FeRh2Zn [Fm-3m] by phonons alone in PBEsol, with the spins held in order, at 300 K → intrinsic (phonon-limited) resistivity ρ at 300 K 7.79 μΩ-cm, electron MFP for e-ph scattering ℓe-ph(300 K) 21.4 nm
TiMnCo₃Ge [P3m1] by phonons alone in PBEsol, with the spins held in order, at 300 K → intrinsic (phonon-limited) resistivity ρ at 300 K 42.41 μΩ-cm, electron MFP for e-ph scattering ℓe-ph(300 K) 5.6 nm